First-principles data

1. SnGe3Te4 (Pm, monoclinic): DFT-LDA volume of the unit cell 218.2 Å³, number of formula units Z 1
2. Zr2PSe2 (R-3m, rhombohedral): r2SCAN+rVV10 volume of the unit cell (hexagonal axes, Z = 3) 336.1 Å³
3. β-TaON (P21/c, monoclinic): r2SCAN meta-GGA volume of the unit cell 128.0 Å³, number of atoms in the cell 12
4. MgZrN2 (I41/amd): r2SCAN meta-GGA volume of the unit cell (16 atoms) 183.0 Å³
5. VLi2F6 (P2/m, monoclinic): r2SCAN+rVV10 volume of the unit cell (Z = 4) 380.5 Å³
6. Zr2SnSrO6 (P4/mmm, tetragonal): SevenNet-l3i5 (machine-learned potential) volume of the unit cell (Z = 1) 147.9 Å³, volume per atom 14.79 Å³
7. CoYSi2 (Cmcm, orthorhombic): revTPSS volume of the unit cell 253.9 Å³, number of formula units Z 4
8. HgZn3S2Se2 (R3m, rhombohedral): r2SCAN meta-GGA volume of the unit cell (hexagonal axes) 544.4 Å³, number of formula units Z 3